Calculated properties

crystal & space group & theory & Re ε$_{r}$ at 633 nm wavelength & ε$_{2}$ at 633 nm \\
\hline
Sb5 Te1 Y6 & C2/m, no. 12 & r2SCAN+rVV10 & 11 & 11 \\
ordered Mg$_{2}$In$_{0.5}$Ga$_{0.5}$ & C2/m, no. 12 & r2SCAN & -36 & 31 \\